PBEsol gives Hf4ZrTiN6 [C2/m] a volume of 11.1 Å³/atom.
PBEsol gives ⅔ H + ⅓ SiH3 on Si(111) at −1% strain a grafting energy of -0.0355 eV per site.
PBE predicts that Li6TeO6 [R-3] has a lowest optical phonon at the zone centre (negative if imaginary) of 173.4 cm⁻¹, a mean electronic relative permittivity of 3.055, a long-wavelength refractive index (mean over directions) of 1.748 and a birefringence (extraordinary less ordinary index) of 0.040.
r2SCAN gives LiHgVO4 [Imma] a magnetic moment of 0.00 μB/atom.
r2SCAN+rVV10 predicts that Gd2Mn2I [P6_3/mmc] has a shear modulus of 31.1 GPa and a Young's modulus of 77 GPa.
r2SCAN+U+rVV10 predicts that NaHgMnF6 [P21] (remark: the magnetic order is undecided) has a largest atomic moment of 3.25 μB, a magnetisation of 0.40 T and a lead of parallel spins over the best other order of 0.0 meV per magnetic atom.
r2SCAN gives K2RhO3 [Cmcm] (remark: the magnetic order is undecided) a magnetic moment of 0.17 μB/atom.
HSE06 multiphonon and radiative capture in SRH statistics predicts that Ba in a 20 nm thick Ga23In13N36 layer has a log10 of the SRH lifetime of -8.53 s.